{"formula": "3C-SiC", "sg": "F-43m", "case": "vacant C site, in the growth limit that most favours this defect", "xc": "r²SCAN with HSE06 band edges", "formation energy with the Fermi level at midgap [eV]": 2.82}
{"formula": "cubic Cr3Al", "sg": "Pm-3n", "xc": "r2SCAN", "Cr 3d contribution to N(EF) in states per eV per Cr atom": 0.32, "Al 3p contribution to N(EF) in states per eV per Al atom": 0.20}
{"formula": "sudburyite (PdSb)", "sg": "P6_3/mmc", "xc": "r2SCAN", "formation energy per atom [eV/atom]": -0.43}
{"formula": "hexagonal Sc3IrAl3Ge2(10-10) surface", "sg": "P-62m", "xc": "r2SCAN", "surface energy σ [J m-2]": 1.38}
{"formula": "hexagonal DyCo3B2", "sg": "P6/mmm", "xc": "r2SCAN", "resistivity–mean free path product along the worst axis [×10⁻¹⁶ Ω m²]": 41.7}
{"formula": "cubic Hf3SiO8", "sg": "P-43m", "xc": "r2SCAN", "formation energy per atom [eV/atom]": -3.56}
{"formula": "orthorhombic Ca3Fe2N4", "sg": "Imm2", "xc": "r2SCAN", "spontaneous polarization Ps [μC/cm2]": 10.3, "upper limit of the energy barrier to polarisation reversal [meV atom⁻¹]": 8.9, "potential-well depth of the polar phase (upper limit) [meV atom⁻¹]": 5.0, "intrinsic coercive field Ec (upper bound) [MV/cm]": 33.3, "excess energy of the non-polar reference phase over the polar crystal [meV atom⁻¹]": 5.0}
{"formula": "orthorhombic Mg6Ag5Al", "sg": "Immm", "xc": "r2SCAN", "optical reflectivity R at 450 nm [%]": 83, "optical reflectivity R at 550 nm [%]": 81, "optical reflectivity R at 633 nm [%]": 79, "optical reflectivity R at 650 nm [%]": 78}
{"formula": "I-42d AgAlS2(101) on P4mm BaTiO3(110), fit 2", "xc": "r²SCAN+rVV10 with HSE06 band edges", "valence-band edge of the film above that of the substrate [eV]": 2.41, "conduction-band edge of the film above that of the substrate [eV]": 2.32}
{"formula": "tetragonal K2TeI6", "sg": "I4/m", "xc": "PET-MAD-S 1.6 (machine-learned potential)", "cell volume per atom [Å3/atom]": 42.9}
{"formula": "tetragonal BaPtBr4", "sg": "I-4m2", "xc": "r²SCAN+rVV10", "formation energy per atom [eV/atom]": -1.33}
{"formula": "triclinic CuMn2CrO6", "sg": "P1", "xc": "r²SCAN+U", "size of the Cr NMR quadrupolar coupling CQ [MHz]": 3.65, "highest ν_NQR(Cr) [MHz]": 2.08}
{"formula": "P31c Si3N4(10-10) on Pm-3m LaAlO3(110)", "xc": "r²SCAN+rVV10 with HSE06 band edges", "valence-band edge of the film above that of the substrate [eV]": 2.41, "conduction-band edge of the film above that of the substrate [eV]": 3.68}
{"formula": "tetragonal Ag2HgSiS4", "sg": "I-42m", "case": "S-site F, in the growth limit that most favours this defect", "xc": "r²SCAN with HSE06 band edges", "formation energy with the Fermi level at midgap [eV]": 0.64}
{"formula": "YIn2N3", "sg": "Cmc21", "xc": "r2SCAN", "crystal density [g/cm³]": 6.10, "formation energy with respect to competing phases [meV atom⁻¹]": 83, "cohesion energy [eV/atom]": 4.52}
{"formula": "SiSn (Sn content 6.7%)", "sg": "Fd-3m", "case": "randomly substituted solid solution", "xc": "HSE06", "calculated band gap including spin-orbit coupling [eV]": 1.04}